DFT results

When triclinic VBr3 in P-1 is calculated with r2SCAN+U+rVV10, the phonon cut-off frequency ν_max is 316 cm-1, the highest zone-center longitudinal optical phonon frequency is 315 cm-1, the arithmetic mean of the phonon frequencies is 145 cm-1, the Θ_D from the first moment of the phonon DOS is 278 K, the widest gap in the phonon density of states is 31 cm-1 and the ZPVE is 27.0 meV atom⁻¹. When cubic Ag3AsO4 in P-43n is calculated with DFT-r2SCAN (remark: has imaginary modes; may be too low, without LO-TO splitting), the phonon cut-off frequency ν_max is 784 cm-1. When monoclinic FeAsO in P21/c is calculated with DFT-r2SCAN (remark: has imaginary modes; may be too low, without LO-TO splitting), the phonon cut-off frequency ν_max is 464 cm-1. When tetragonal RhGaCoO4 in P4122 is calculated with r2SCAN+U, the phonon cut-off frequency ν_max is 662 cm-1, the arithmetic mean of the phonon frequencies is 382 cm-1, the Θ_D from the first moment of the phonon DOS is 732 K, the widest gap in the phonon density of states is 0 cm-1, the ZPVE is 71.0 meV atom⁻¹ and the gravimetric heat capacity at constant volume (298 K) is 0.439 J/g·K. We ran DFT-r2SCAN on KPd2F5 in Pnma and found that its phonon cut-off frequency ν_max is 566 cm-1, its highest zone-center longitudinal optical phonon frequency is 566 cm-1, its arithmetic mean of the phonon frequencies is 234 cm-1, its Θ_D from the first moment of the phonon DOS is 449 K, its widest gap in the phonon density of states is 25 cm-1 and its ZPVE is 43.6 meV atom⁻¹. When triclinic C16H20CaO12P2 in P-1 is calculated with r2SCAN+rVV10, the phonon cut-off frequency ν_max is 3565 cm-1, the highest zone-center longitudinal optical phonon frequency is 3559 cm-1, the arithmetic mean of the phonon frequencies is 1065 cm-1, the Θ_D from the first moment of the phonon DOS is 2042 K, the widest gap in the phonon density of states is 1043 cm-1 and the ZPVE is 198.0 meV atom⁻¹. When orthorhombic CdCu2SiTe2Se2 in Fmm2 is calculated with r2SCAN+rVV10, the phonon cut-off frequency ν_max is 392 cm-1, the highest zone-center longitudinal optical phonon frequency is 392 cm-1, the arithmetic mean of the phonon frequencies is 152 cm-1, the Θ_D from the first moment of the phonon DOS is 291 K, the widest gap in the phonon density of states is 153 cm-1 and the ZPVE is 28.2 meV atom⁻¹. We ran DFT-r2SCAN on Ca2ZnPN in P21/m and found that its phonon cut-off frequency ν_max is 675 cm-1, its highest zone-center longitudinal optical phonon frequency is 675 cm-1, its arithmetic mean of the phonon frequencies is 243 cm-1, its Θ_D from the first moment of the phonon DOS is 467 K, its widest gap in the phonon density of states is 169 cm-1 and its ZPVE is 45.3 meV atom⁻¹. We ran DFT-r2SCAN on tetragonal HgCuBa2O4 in P4/mmm and found that its phonon cut-off frequency ν_max is 662 cm-1, its highest zone-center longitudinal optical phonon frequency is 662 cm-1, its arithmetic mean of the phonon frequencies is 235 cm-1, its Θ_D from the first moment of the phonon DOS is 451 K, its widest gap in the phonon density of states is 0 cm-1 and its ZPVE is 43.7 meV atom⁻¹. We ran DFT-r2SCAN on Rb3AuSi4 in Pmmn and found that its phonon cut-off frequency ν_max is 468 cm-1, its arithmetic mean of the phonon frequencies is 160 cm-1, its Θ_D from the first moment of the phonon DOS is 308 K, its widest gap in the phonon density of states is 93 cm-1, its ZPVE is 29.8 meV atom⁻¹ and its gravimetric heat capacity at constant volume (298 K) is 0.327 J/g·K. We ran DFT-r2SCAN on NaAgZr2F11 in P-1 and found that its phonon cut-off frequency ν_max is 656 cm-1, its highest zone-center longitudinal optical phonon frequency is 656 cm-1, its arithmetic mean of the phonon frequencies is 257 cm-1, its Θ_D from the first moment of the phonon DOS is 494 K, its widest gap in the phonon density of states is 36 cm-1 and its ZPVE is 47.9 meV atom⁻¹. We ran DFT-r2SCAN on cubic Cu3SbF12 in Im-3m (remark: has imaginary modes; may be too low, without LO-TO splitting) and found that its phonon cut-off frequency ν_max is 698 cm-1. When trigonal Mn2RuC6N6 in P-31m is calculated with DFT-r2SCAN, the phonon cut-off frequency ν_max is 2152 cm-1, the arithmetic mean of the phonon frequencies is 552 cm-1, the Θ_D from the first moment of the phonon DOS is 1058 K, the widest gap in the phonon density of states is 1439 cm-1, the ZPVE is 102.6 meV atom⁻¹ and the gravimetric heat capacity at constant volume (298 K) is 0.711 J/g·K. When NiPdV2O8 in P-3m1 is calculated with r2SCAN+U, the phonon cut-off frequency ν_max is 1067 cm-1, the highest zone-center longitudinal optical phonon frequency is 1060 cm-1, the arithmetic mean of the phonon frequencies is 403 cm-1, the Θ_D from the first moment of the phonon DOS is 774 K, the widest gap in the phonon density of states is 177 cm-1 and the ZPVE is 75.0 meV atom⁻¹. When LaCr3(BO3)4 in R32 is calculated with r2SCAN+U, the phonon cut-off frequency ν_max is 1429 cm-1, the highest zone-center longitudinal optical phonon frequency is 1428 cm-1, the arithmetic mean of the phonon frequencies is 546 cm-1, the Θ_D from the first moment of the phonon DOS is 1047 K, the widest gap in the phonon density of states is 175 cm-1 and the ZPVE is 101.5 meV atom⁻¹. We ran DFT-r2SCAN on β-GaO2H and found that its phonon cut-off frequency ν_max is 2968 cm-1, its highest zone-center longitudinal optical phonon frequency is 2968 cm-1, its arithmetic mean of the phonon frequencies is 721 cm-1, its Θ_D from the first moment of the phonon DOS is 1383 K, its widest gap in the phonon density of states is 1406 cm-1 and its ZPVE is 134.1 meV atom⁻¹. When Ho(OH)2Cl in P21/m is calculated with r2SCAN+rVV10, the phonon cut-off frequency ν_max is 3721 cm-1, the highest zone-center longitudinal optical phonon frequency is 3721 cm-1, the arithmetic mean of the phonon frequencies is 744 cm-1, the Θ_D from the first moment of the phonon DOS is 1427 K, the widest gap in the phonon density of states is 2815 cm-1 and the ZPVE is 138.4 meV atom⁻¹. We ran r2SCAN+U on maricite-type FeNaPO4 and found that its phonon cut-off frequency ν_max is 1145 cm-1, its highest zone-center longitudinal optical phonon frequency is 1145 cm-1, its arithmetic mean of the phonon frequencies is 438 cm-1, its Θ_D from the first moment of the phonon DOS is 839 K, its widest gap in the phonon density of states is 299 cm-1 and its ZPVE is 81.4 meV atom⁻¹. When trigonal Sn2FeSr3O9 in P-3m1 is calculated with r2SCAN+U (remark: has imaginary modes; may be too low, without LO-TO splitting), the phonon cut-off frequency ν_max is 827 cm-1. We ran DFT-r2SCAN on RbIn(SeO3)2 in Pnma and found that its phonon cut-off frequency ν_max is 850 cm-1, its highest zone-center longitudinal optical phonon frequency is 850 cm-1, its arithmetic mean of the phonon frequencies is 329 cm-1, its Θ_D from the first moment of the phonon DOS is 631 K, its widest gap in the phonon density of states is 141 cm-1 and its ZPVE is 61.2 meV atom⁻¹. When rhombohedral SnZnF6 in R-3 is calculated with DFT-r2SCAN, the phonon cut-off frequency ν_max is 644 cm-1, the highest zone-center longitudinal optical phonon frequency is 637 cm-1, the arithmetic mean of the phonon frequencies is 280 cm-1, the Θ_D from the first moment of the phonon DOS is 537 K, the widest gap in the phonon density of states is 104 cm-1 and the ZPVE is 52.1 meV atom⁻¹. When Sr2NiPtO6 in Cm is calculated with r2SCAN+U (remark: has imaginary modes; may be too low, without LO-TO splitting), the phonon cut-off frequency ν_max is 698 cm-1. When triclinic P2TeO7 in P-1 is calculated with r2SCAN+rVV10, the phonon cut-off frequency ν_max is 1246 cm-1, the highest zone-center longitudinal optical phonon frequency is 1246 cm-1, the arithmetic mean of the phonon frequencies is 500 cm-1, the Θ_D from the first moment of the phonon DOS is 959 K, the widest gap in the phonon density of states is 129 cm-1 and the ZPVE is 93.0 meV atom⁻¹. We ran DFT-r2SCAN on Ta5S8 in P63/mmc and found that its phonon cut-off frequency ν_max is 411 cm-1, its arithmetic mean of the phonon frequencies is 249 cm-1, its Θ_D from the first moment of the phonon DOS is 478 K, its widest gap in the phonon density of states is 94 cm-1, its ZPVE is 46.4 meV atom⁻¹ and its gravimetric heat capacity at constant volume (298 K) is 0.244 J/g·K. We ran DFT-r2SCAN on rhombohedral IrPdF6 in R-3 and found that its phonon cut-off frequency ν_max is 621 cm-1, its highest zone-center longitudinal optical phonon frequency is 621 cm-1, its arithmetic mean of the phonon frequencies is 282 cm-1, its Θ_D from the first moment of the phonon DOS is 542 K, its widest gap in the phonon density of states is 52 cm-1 and its ZPVE is 52.5 meV atom⁻¹. We ran r2SCAN+rVV10 on rhombohedral BSeF in R3m and found that its phonon cut-off frequency ν_max is 1285 cm-1, its highest zone-center longitudinal optical phonon frequency is 1284 cm-1, its arithmetic mean of the phonon frequencies is 393 cm-1, its Θ_D from the first moment of the phonon DOS is 755 K, its widest gap in the phonon density of states is 458 cm-1 and its ZPVE is 73.2 meV atom⁻¹. We ran r2SCAN+rVV10 on triclinic C5H9N2NaO6 in P-1 and found that its phonon cut-off frequency ν_max is 3644 cm-1, its highest zone-center longitudinal optical phonon frequency is 3644 cm-1, its arithmetic mean of the phonon frequencies is 1033 cm-1, its Θ_D from the first moment of the phonon DOS is 1982 K, its widest gap in the phonon density of states is 1440 cm-1 and its ZPVE is 192.2 meV atom⁻¹. We ran DFT-r2SCAN on monoclinic Ag2GeF6 in P21/c and found that its phonon cut-off frequency ν_max is 628 cm-1, its highest zone-center longitudinal optical phonon frequency is 628 cm-1, its arithmetic mean of the phonon frequencies is 259 cm-1, its Θ_D from the first moment of the phonon DOS is 497 K, its widest gap in the phonon density of states is 85 cm-1 and its ZPVE is 48.2 meV atom⁻¹. We ran DFT-r2SCAN on orthorhombic SnSrS3 in Cmcm and found that its phonon cut-off frequency ν_max is 353 cm-1, its highest zone-center longitudinal optical phonon frequency is 353 cm-1, its arithmetic mean of the phonon frequencies is 182 cm-1, its Θ_D from the first moment of the phonon DOS is 349 K, its widest gap in the phonon density of states is 0 cm-1 and its ZPVE is 33.8 meV atom⁻¹. When ZrNi4Zn in F-43m is calculated with DFT-r2SCAN, the phonon cut-off frequency ν_max is 386 cm-1, the arithmetic mean of the phonon frequencies is 186 cm-1, the Θ_D from the first moment of the phonon DOS is 357 K, the widest gap in the phonon density of states is 26 cm-1, the ZPVE is 34.6 meV atom⁻¹ and the gravimetric heat capacity at constant volume (298 K) is 0.354 J/g·K. When SrYAgTe2Se in Cmcm is calculated with r2SCAN+rVV10, the phonon cut-off frequency ν_max is 197 cm-1, the highest zone-center longitudinal optical phonon frequency is 197 cm-1, the arithmetic mean of the phonon frequencies is 107 cm-1, the Θ_D from the first moment of the phonon DOS is 205 K, the widest gap in the phonon density of states is 0 cm-1 and the ZPVE is 19.8 meV atom⁻¹. We ran r2SCAN+rVV10 on tetragonal GaInCuAgTe4 in I-4 and found that its phonon cut-off frequency ν_max is 212 cm-1, its highest zone-center longitudinal optical phonon frequency is 212 cm-1, its arithmetic mean of the phonon frequencies is 117 cm-1, its Θ_D from the first moment of the phonon DOS is 225 K, its widest gap in the phonon density of states is 21 cm-1 and its ZPVE is 21.8 meV atom⁻¹.